First-principles data

Q: What does AM05 give for Ag5Cu (P4/mmm, No. 123)?
A: The unit-cell volume is 95.42 Å³ and the number of atoms in the cell is 6.

Task: estimate the rev-vdW-DF2 result for TlGaSSe (P63mc, No. 186).
Answer: unit-cell volume 209.4 Å³, number of formula units Z 2 and volume per atom 26.18 Å³

Q: What does r2SCAN give for Sc2ZrPd3 (P4/mmm, No. 123)?
A: The unit-cell volume (6 atoms) is 108.0 Å³.

Q: What does r2SCAN+rVV10 give for Na2PtS2 (Cmc21)?
A: The unit-cell volume (Z = 4) is 392.6 Å³.

Q: What does PET-OMAD-S (machine-learned potential) give for GaAlO3 (R3, No. 146)?
A: The unit-cell volume (hexagonal axes) is 548.6 Å³ and the number of formula units Z is 12.

Q: What does PBEsol give for In2Bi (P63/mmc, No. 194)?
A: The unit-cell volume is 166.9 Å³ and the number of atoms in the cell is 6.

Q: What does RPBE give for delta-AuSn?
A: The unit-cell volume is 98.39 Å³, the number of formula units Z is 2 and the volume per atom is 24.60 Å³.

Task: estimate the PBEsol result for Ca2AlGaTa2O10 (C2, No. 5).
Answer: unit-cell volume 407.1 Å³ and number of formula units Z 2

Task: estimate the PBE+U result for ordered PbZr0.5Ti0.5O3 (P4mm, No. 99).
Answer: unit-cell volume (10 atoms) 143.2 Å³ and volume per atom 14.32 Å³

Task: estimate the SCAN result for Ca6AuSiN2 (Fm-3m, No. 225).
Answer: unit-cell volume (Z = 4) 880.1 Å³

Q: What does PBEsol give for Hg3Mn3Se4Te2 (P3m1, No. 156) (remark: not the ground state)?
A: The unit-cell volume is 341.6 Å³ and the number of formula units Z is 1.

Task: estimate the PBE result for NbCrAl (Amm2).
Answer: unit-cell volume (Z = 8) 357.6 Å³ and volume per atom 14.90 Å³

Q: What does r2SCAN+rVV10 give for zinc tungstate (ZnWO4) (P2/c, No. 13)?
A: The unit-cell volume is 130.1 Å³ and the number of atoms in the cell is 12.

Q: What does PBEsol give for ZnAsP (C2, No. 5)?
A: The unit-cell volume is 231.9 Å³ and the number of formula units Z is 4.

Task: estimate the r2SCAN result for Ba3LaAs2 (Immm, No. 71).
Answer: unit-cell volume 427.0 Å³ and number of formula units Z 2

Q: What does PBEsol give for Na3Cu3Zn2NiO6 (P31m, No. 157)?
A: The unit-cell volume (Z = 1) is 176.2 Å³.

Q: What does r2SCAN+rVV10 give for C11H11NO2 (P21)?
A: The unit-cell volume (50 atoms) is 439.0 Å³.

Task: estimate the r2SCAN result for VCrB4 (R-3m, No. 166).
Answer: unit-cell volume (hexagonal axes) 279.7 Å³, number of atoms in the cell 36 and volume per atom 7.770 Å³

Task: estimate the r2SCAN result for AgNbS2 (P63/mmc, No. 194).
Answer: unit-cell volume 153.0 Å³ and number of atoms in the cell 8

Task: estimate the SevenNet-l3i5 (machine-learned potential) result for Mn3Ga (Pm, No. 6) (remark: doubtful).
Answer: unit-cell volume (Z = 2) 95.95 Å³

Task: estimate the PET-OMat-S (machine-learned potential) result for wurtzite gallium nitride.
Answer: unit-cell volume 47.02 Å³ and number of formula units Z 2

Task: estimate the PET-OMAD-S (machine-learned potential) result for MgV2S6 (C2/m, No. 12).
Answer: unit-cell volume (Z = 2) 402.4 Å³

Q: What does r2SCAN+rVV10 give for Co2CuAl4 (I4/mmm, No. 139)?
A: The unit-cell volume is 184.6 Å³ and the number of formula units Z is 2.

Task: estimate the r2SCAN result for Au5Ga (P63/mcm, No. 193).
Answer: unit-cell volume 207.4 Å³ and number of atoms in the cell 12

Q: What does r2SCAN give for La2Lu3ZrGa4 (C222, No. 21)?
A: The unit-cell volume is 508.9 Å³, the number of atoms in the cell is 20 and the volume per atom is 25.45 Å³.

Task: estimate the LDA result for Ta4OSe7 (P3m1, No. 156).
Answer: unit-cell volume (Z = 1) 233.5 Å³

Q: What does PBE give for Rh3TlB (Pm-3m)?
A: The unit-cell volume (Z = 1) is 72.65 Å³.

Task: estimate the r2SCAN result for ordered AlP0.5Sb0.5 (Cm, No. 8).
Answer: unit-cell volume 393.6 Å³ and number of atoms in the cell 16

Q: What does HSE06 give for MnPt5 (Cmmm, No. 65)?
A: The unit-cell volume is 181.3 Å³ and the number of formula units Z is 2.

Q: What does PET-OMAD-S (machine-learned potential) give for delafossite CuLaO2 (R-3m, No. 166)?
A: The unit-cell volume (hexagonal axes) is 216.1 Å³ and the number of atoms in the cell is 12.

Task: estimate the r2SCAN+rVV10 result for LiSrSb (Pnma, No. 62).
Answer: unit-cell volume (Z = 4) 326.0 Å³

Task: estimate the r2SCAN+D3(BJ) result for HfSn2S4Se2 (C2/m, No. 12).
Answer: unit-cell volume 431.0 Å³ and number of atoms in the cell 18